Calculated properties

Calculations on Fe2NbSn (Fm-3m) with r²SCAN yield an energy above the convex hull of 66 meV per atom, a cohesive energy (E_coh) of 4.77 eV atom⁻¹, a DOS at EF of 0.40 per eV per atom, an unrenormalised electronic heat capacity coefficient of 3.80 mJ/(mol K²), a mass per unit volume of 8.99 g/cm³ and an energy of formation including the spin-orbit interaction of -0.017 eV atom⁻¹.

With r²SCAN, we obtain for Hf3MnRu2 (P4/mmm) an energy above the convex hull of 49 meV per atom, a cohesive energy (E_coh) of 6.39 eV atom⁻¹, a DOS at EF of 0.36 per eV per atom, an unrenormalised electronic heat capacity coefficient of 5.04 mJ/(mol K²), a mass per unit volume of 13 g/cm³ and an energy of formation including the spin-orbit interaction of -0.585 eV atom⁻¹.

Calculations on TaNbAs4 (P1) with PBEsol+DMFT yield a linear specific heat coefficient γ of 1.068 mJ/(mol K²).

With PBEsol+DMFT, we obtain for Co2N (dicobalt nitride) (P-31m) a linear specific heat coefficient γ of 14.628 mJ/(mol K²).

Calculations on Ni2BiS (Pmma) with r2SCAN+rVV10 yield an energy above the convex hull of 48 meV per atom, a cohesive energy (E_coh) of 4.11 eV atom⁻¹, a DOS at EF of 0.54 per eV per atom, an unrenormalised electronic heat capacity coefficient of 5.04 mJ/(mol K²), a mass per unit volume of 8.48 g/cm³ and an energy of formation including the spin-orbit interaction of -0.225 eV atom⁻¹.

Calculations on Rh2AgSi (P4/mmm) with r²SCAN yield an energy above the convex hull of 80 meV per atom, a cohesive energy (E_coh) of 5.09 eV atom⁻¹, a DOS at EF of 0.46 per eV per atom, an unrenormalised electronic heat capacity coefficient of 4.32 mJ/(mol K²) and a mass per unit volume of 10.09 g/cm³.

Calculations on Nb5Mo5Si6 (Cm) with r²SCAN yield an energy above the convex hull of 60 meV per atom, a cohesive energy (E_coh) of 6.04 eV atom⁻¹, a DOS at EF of 0.57 per eV per atom, an unrenormalised electronic heat capacity coefficient of 21.8 mJ/(mol K²) and a mass per unit volume of 7.67 g/cm³.

With r²SCAN, we obtain for HfCu2Al5 (I4/mmm) an energy above the convex hull of 24 meV per atom, a cohesive energy (E_coh) of 4.34 eV atom⁻¹, a DOS at EF of 0.25 per eV per atom, an unrenormalised electronic heat capacity coefficient of 4.80 mJ/(mol K²), a mass per unit volume of 6.15 g/cm³ and an energy of formation including the spin-orbit interaction of -0.322 eV atom⁻¹.

Calculations on Sc12ZnIn3 (P4/mmm) with r²SCAN yield an energy above the convex hull of 44 meV per atom, a cohesive energy (E_coh) of 3.86 eV atom⁻¹, a DOS at EF of 0.72 per eV per atom, an unrenormalised electronic heat capacity coefficient of 27.4 mJ/(mol K²) and a mass per unit volume of 4.34 g/cm³.

Experimentally, ZnCl2 (α, I-42d) has a standard entropy of 111.5 J/(mol K) (298 K). With r2SCAN+rVV10, harmonic, we obtain for ZnCl2 (zinc dichloride) (P-3m1) an edge wavenumber ratio ν_high/ν_low for the first gap in the r2SCAN lattice vibration spectrum (1 in the absence of a gap) of 1, a r2SCAN ZPE of 31.2 meV per atom and a vib. entropy (298 K, r2SCAN) of 101.7 J/(mol K).

With PBEsol+DMFT, we obtain for LaNiSi2 (R-3m) a linear specific heat coefficient γ of 3.640 mJ/(mol K²).

Calculations on YNi4Sn (Cmmm) with PBEsol+DMFT yield a linear specific heat coefficient γ of 15.972 mJ/(mol K²).

With r2SCAN+U+rVV10, we obtain for FeC4O4·2H2O (R-3) a constant-volume heat capacity at 50 K of 38 J/(mol K), a constant-volume heat capacity at 100 K of 86 J/(mol K), a constant-volume heat capacity at 200 K of 147 J/(mol K), a constant-volume heat capacity at 298 K of 192 J/(mol K), a constant-volume heat capacity at 600 K of 270 J/(mol K) and a constant-volume heat capacity at 1000 K of 314 J/(mol K).

Calculations on Hf2MnIr2NiAl2 (P-4m2) with PBEsol+DMFT yield a linear specific heat coefficient γ of 16.632 mJ/(mol K²).

With r²SCAN, we obtain for Mg3RhIr2Ga3 (P-62m) an energy above the convex hull of 64 meV per atom, a cohesive energy (E_coh) of 4.22 eV atom⁻¹, a DOS at EF of 0.37 per eV per atom, an unrenormalised electronic heat capacity coefficient of 7.92 mJ/(mol K²), a mass per unit volume of 9.18 g/cm³ and an energy of formation including the spin-orbit interaction of -0.503 eV atom⁻¹.

With r²SCAN, we obtain for Y8Ge3AsS4 (R-3m) an energy above the convex hull of 17 meV per atom, a cohesive energy (E_coh) of 5.51 eV atom⁻¹, a DOS at EF of 0.16 per eV per atom, an unrenormalised electronic heat capacity coefficient of 6.1 mJ/(mol K²) and a mass per unit volume of 5.00 g/cm³.

Calculations on Zr2NiIn5 (P42/mnm) with r²SCAN yield an energy above the convex hull of 0.0 meV per atom, a cohesive energy (E_coh) of 3.90 eV atom⁻¹, a DOS at EF of 0.36 per eV per atom, an unrenormalised electronic heat capacity coefficient of 6.72 mJ/(mol K²) and a mass per unit volume of 7.90 g/cm³.

Calculations on Cs4Tl2O (R-3m) with r²SCAN yield an energy above the convex hull of 2 meV per atom, a cohesive energy (E_coh) of 1.99 eV atom⁻¹, a DOS at EF of 0.36 per eV per atom, an unrenormalised electronic heat capacity coefficient of 5.95 mJ/(mol K²), a mass per unit volume of 5.46 g/cm³ and an energy of formation including the spin-orbit interaction of -0.639 eV atom⁻¹.

Calculations on SmRh3B (Pm-3m) with PBEsol+DMFT yield a linear specific heat coefficient γ of 11.125 mJ/(mol K²).

Calculations on Fe3Pd4Cu2 (C2/m) with r²SCAN yield an energy above the convex hull of 63 meV per atom, a cohesive energy (E_coh) of 4.33 eV atom⁻¹, a DOS at EF of 0.53 per eV per atom, an unrenormalised electronic heat capacity coefficient of 11.34 mJ/(mol K²) and a mass per unit volume of 9.90 g/cm³.

Calculations on La3Fe4Al2 (C2/m) with r²SCAN yield an energy above the convex hull of 194 meV per atom, a cohesive energy (E_coh) of 4.20 eV atom⁻¹, a DOS at EF of 0.68 per eV per atom, an unrenormalised electronic heat capacity coefficient of 14.49 mJ/(mol K²) and a mass per unit volume of 5.88 g/cm³.

Calculations on Y5Mg4Pd2 (Pbam) with r²SCAN yield an energy above the convex hull of 0.0 meV per atom, a cohesive energy (E_coh) of 3.67 eV atom⁻¹, a DOS at EF of 0.90 per eV per atom, an unrenormalised electronic heat capacity coefficient of 23.3 mJ/(mol K²) and a mass per unit volume of 4.51 g/cm³.

With r²SCAN, we obtain for Dy2CoSi2 (C2/m) an energy above the convex hull of 24 meV per atom, a DOS at EF of 0.48 per eV per atom, an unrenormalised electronic heat capacity coefficient of 5.65 mJ/(mol K²), a mass per unit volume of 7.81 g/cm³ and a net moment of the non-4f electrons of 0.00 μB per formula unit.

With PBEsol+DMFT, we obtain for Nb2RhAl3 (P63/mmc) a linear specific heat coefficient γ of 12.210 mJ/(mol K²).

Calculations on HfTi3 (P6/mmm) (double counting: fixed, bands: pbesol, kelvin: 600) with PBEsol+DMFT at 600 K with a fixed double counting yield a DMFT magnetic-ion character of the band-edge states (lesser of the two edge values, 0 if there is no gap or a broad band defines it) of 0.00 % and an electronic heat capacity coefficient by DMFT of 9.612 mJ/(mol K²).

With r²SCAN, we obtain for BiCuS (P1) a constant-volume heat capacity at 50 K of 34.5 J/(mol K), a constant-volume heat capacity at 100 K of 52.8 J/(mol K), a constant-volume heat capacity at 200 K of 66.9 J/(mol K), a constant-volume heat capacity at 298 K of 70.8 J/(mol K), a constant-volume heat capacity at 600 K of 73.8 J/(mol K) and a constant-volume heat capacity at 1000 K of 74.4 J/(mol K).

With r2SCAN+rVV10, we obtain for Cs3In2Cl9 (R-3c) a constant-volume heat capacity at 50 K of 161 J/(mol K), a constant-volume heat capacity at 100 K of 256 J/(mol K), a constant-volume heat capacity at 200 K of 318 J/(mol K), a constant-volume heat capacity at 298 K of 333 J/(mol K), a constant-volume heat capacity at 600 K of 346 J/(mol K) and a constant-volume heat capacity at 1000 K of 347 J/(mol K).

Calculations on CaFe2O4-type calcium gallate (CaGa2O4) with first-order quasi-harmonic phonons in HSE06 (with r2SCAN's k-mesh correction) yield a HSE06 bulk modulus (Reuss average) at room temperature of 178.4 GPa, a HSE06 average coefficient of linear thermal expansion between 300 and 1000 K of 11.32 ppm/K, an orientationally averaged CLTE at room temperature calculated with HSE06 of 9.7 ppm/K, an average Grüneisen parameter at room temperature (HSE06) of 1.71, a Cp(300 K) from HSE06 of 137.2 J/(mol K) and a HSE06 thermal pressure coefficient at room temperature of 5.31 MPa/K.

Calculations on GeTeSe4 (P21/m) with PET-MAD, harmonic, on a structure that the potential relaxed and DFT didn't yield an upper-to-lower edge frequency ratio of the lowest phonon band gap (machine-learning potential, 1 if no gap) of 1.12, an EZP (ML potential) of 24.7 meV per atom and a vibrational entropy at 298 K from a machine-learning potential of 249.0 J/(mol K).

Calculations on Sr3Cr2Ge3O12 (Ia-3d) with r2SCAN+U yield a constant-volume heat capacity at 50 K of 44 J/(mol K), a constant-volume heat capacity at 100 K of 140 J/(mol K), a constant-volume heat capacity at 200 K of 292 J/(mol K), a constant-volume heat capacity at 298 K of 374 J/(mol K), a constant-volume heat capacity at 600 K of 460 J/(mol K) and a constant-volume heat capacity at 1000 K of 484 J/(mol K).

With r²SCAN, we obtain for LaNi2Si2 (I4/mmm) a constant-volume heat capacity at 50 K of 30.0 J/(mol K), a constant-volume heat capacity at 100 K of 69.0 J/(mol K), a constant-volume heat capacity at 200 K of 103.5 J/(mol K), a constant-volume heat capacity at 298 K of 114.0 J/(mol K), a constant-volume heat capacity at 600 K of 122.0 J/(mol K) and a constant-volume heat capacity at 1000 K of 123.5 J/(mol K).

With r²SCAN, we obtain for Ta2Nb5Ru (Pbam) an energy above the convex hull of 10 meV per atom, a cohesive energy (E_coh) of 6.95 eV atom⁻¹, a DOS at EF of 0.87 per eV per atom, an unrenormalised electronic heat capacity coefficient of 16.48 mJ/(mol K²), a mass per unit volume of 11.09 g/cm³ and an energy of formation including the spin-orbit interaction of -0.157 eV atom⁻¹.